Calculated properties

| formula | space group | functional | volume of the unit cell (Z = 4) [Å³] |
|---|---|---|---|
| cubic arsenic monoselenide | #225 | MACE-MPA-0 (machine-learned potential) | 175.8 |